First-principles data

LiCd2InTe4 [I-42m] / derived from AMSET without the carriers' screening of phonons (r2SCAN's bands fitted to HSE06's, with spin-orbit coupling), and from the phonons' Boltzmann equation (r2SCAN+rVV10) / figure of merit zT at 600 K and optimal hole doping, with κl scaled from its 300 K value 0.344